Computed values

Sr3Al2Sn2 (Immm, orthorhombic) / r²SCAN with spin–orbit coupling (remark: The undoped crystal's own electrons and holes change the coefficient by 10 μV/K or more up to 10²¹ per cm³ at 300 K, up to 10²¹ at 600 K and up to 10²¹ at 900 K, and the second set's often at heavier doping and lower temperature too. Those values, of which some even have their sign reversed, hang on the overlap, and on giving electrons and holes the same relaxation time. r2SCAN can close a real gap. HSE06 gives these bands no gap) / Seebeck coefficient at zero doping and T = 300 K -2 uV/K / Seebeck coefficient at zero doping and T = 600 K -6 uV/K / Seebeck coefficient at zero doping and T = 900 K -10 uV/K
TlMo3Te3 (P63/m) / r²SCAN with spin–orbit coupling (remark: The undoped crystal's own electrons and holes change the coefficient by 10 μV/K or more up to 10²⁰ per cm³ at 300 K, up to 10²⁰ at 600 K and up to 10²⁰ at 900 K, and the second set's often at heavier doping and lower temperature too. Those values, of which some even have their sign reversed, hang on the overlap, and on giving electrons and holes the same relaxation time. r2SCAN can close a real gap. HSE06 gives these bands no gap) / Sa (undoped, 300 K) -16 uV/K / Sa (undoped, 600 K) -41 uV/K / Sa (undoped, 900 K) -68 uV/K / undoped c-axis Seebeck coefficient at 300 K 27 uV/K / undoped c-axis Seebeck coefficient at 600 K 8 uV/K / undoped c-axis Seebeck coefficient at 900 K -1 uV/K
GeSi2As3 (C2/m, monoclinic) / r²SCAN with spin–orbit coupling (remark: The undoped crystal's own electrons and holes change the coefficient by 10 μV/K or more up to 10¹⁸ per cm³ at 900 K, and the second set's often at heavier doping and lower temperature too. Those values hang on the gap, and on giving electrons and holes the same relaxation time. r2SCAN usually makes a gap too narrow. HSE06 gives these bands a gap of 1.24 eV) / Seebeck coefficient at zero doping and T = 600 K -145 uV/K / Seebeck coefficient at zero doping and T = 900 K -101 uV/K
Tb2SnS5 (Pbam, orthorhombic) / r²SCAN with spin–orbit coupling (remark: The undoped crystal's own electrons and holes change the coefficient by 10 μV/K or more up to 10¹⁹ per cm³ at 600 K and up to 10²⁰ at 900 K, and the second set's often at heavier doping and lower temperature too. Those values, of which some even have their sign reversed, hang on the gap, and on giving electrons and holes the same relaxation time. r2SCAN usually makes a gap too narrow. In the DFT code and without spin-orbit coupling, HSE06 gives these bands a gap of 0.93 eV) / Sa (undoped, 300 K) 57 uV/K / Sa (undoped, 600 K) -36 uV/K / Sa (undoped, 900 K) -98 uV/K / thermopower S (undoped, b direction, 300 K) -608 uV/K / thermopower S (undoped, b direction, 600 K) -374 uV/K / thermopower S (undoped, b direction, 900 K) -299 uV/K